Task: estimate the DFT-r2SCAN result for Rb2Al(IO3)6 (space group R-3).
Answer: absolute value of eQV_zz/h at the aluminum nucleus 0.301 MHz, highest Al NQR frequency 0.090 MHz, V_zz at the I nucleus -51.7 ×10²¹ V/m², I quadrupolar asymmetry parameter η_Q 0.24, absolute value of eQV_zz/h at the iodine nucleus 860 MHz and highest I NQR frequency 255 MHz